Calculations on Cd7Se2Te5 (No. 160) with PBE yield a unit cell volume (hexagonal axes) of 1443 Å³ and a number of formula units Z of 3.
Calculations on Li4Zn4As3P (No. 215) with LDA yield a unit cell volume (12 atoms) of 190.1 Å³.
With PBEsol, we obtain for RhCo (R-3m) a unit cell volume (hexagonal axes, 12 atoms) of 145.8 Å³.
Calculations on Fe6Cu3PdNi2 (No. 123) with SevenNet-0 (machine-learned potential) yield a conventional cell volume of 143.4 Å³, a number of atoms in the cell of 12 and a volume per atom of 11.95 Å³.
With PBE, we obtain for Ag6AlAs (No. 25) a unit cell volume of 141.8 Å³ and a number of formula units Z of 1.
Calculations on Cs2TaBr6 (Fm-3m) with WC yield a unit cell volume (36 atoms) of 1186 Å³.
Calculations on K2PbMoWO8 (R3m) with PET-MAD-S 1.6 (machine-learned potential) yield a unit cell volume (hexagonal axes) of 650.2 Å³, a number of formula units Z of 3 and a volume per atom of 16.67 Å³.
With r2SCAN+rVV10, we obtain for SnGe7Te8 (No. 160) a conventional cell volume (hexagonal axes) of 1339 Å³ and a number of formula units Z of 3.